First-principles data

Task: estimate the HSE06 hybrid DFT result for SrPO$_{3}$F (P2$_{1}$/c).
Answer: calculated band gap 7.4 eV

Q: What does r2SCAN meta-GGA give for NaCu$_{4}$Se$_{3}$ (P4/mmm)?
A: The calculated band gap is 0.0 eV.

Task: estimate the DFT (PBEsol) result for SnGeC5Si (I-4).
Answer: calculated band gap 1.0 eV

Q: What does GW (G0W0@r2SCAN) give for NaZnZr$_{2}$F$_{11}$ (C2/m)?
A: The calculated band gap is 10.6 eV.

Q: What does r2SCAN meta-GGA give for BaIrO4 (P-1)?
A: The calculated band gap is 0.6 eV.

Q: What does HSE06 hybrid DFT give for AgAuGaAlTe$_{4}$ (I$\bar{4}$)?
A: The calculated band gap is 1.2 eV.

Task: estimate the HSE06 hybrid DFT result for Tl$_{3}$CrSb$_{2}$Se$_{6}$ (C2/m).
Answer: calculated band gap 0.6 eV

Task: estimate the HISS result for VMnAl2 (F-43m) (-3% uniaxial strain along [110], other dimensions held) (remark: doubtful: the gap is so narrow that the bands may be crossed or inverted).
Answer: calculated band gap 0.1 eV

Task: estimate the r2SCAN meta-GGA result for Ir$_{2}$Al$_{8}$Si (C2/m).
Answer: calculated band gap 0.0 eV

Q: What does r2SCAN+rVV10 give for Ba$_{3}$Al$_{2}$Se$_{6}$ (C2/c)?
A: The calculated band gap is 3.0 eV.

Task: estimate the mBEEF result for BaAu$_{2}$F$_{12}$ (P$\bar{4}$m2).
Answer: calculated band gap 2.5 eV

Task: estimate the HSE06 hybrid DFT result for MgAl$_{2}$SiN$_{4}$ (I$\bar{4}$2m).
Answer: calculated band gap 4.5 eV

Task: estimate the DD-r2SCANH result for ordered LaOBr$_{0.5}$I$_{0.5}$ (P4mm).
Answer: calculated band gap 5.5 eV

Task: estimate the HSE06 hybrid DFT result for K$_{6}$Ti$_{2}$O$_{7}$ (P2$_{1}$/c).
Answer: calculated band gap 5.0 eV

Q: What does r2SCAN meta-GGA give for Ba$_{2}$MnTaS$_{6}$ (Fm$\bar{3}$m)?
A: The calculated band gap is 0.0 eV.

Q: What does r2SCAN+rVV10 give for ordered K$_{0.5}$Na$_{0.25}$Li$_{0.25}$I (Imma)?
A: The calculated band gap is 4.5 eV.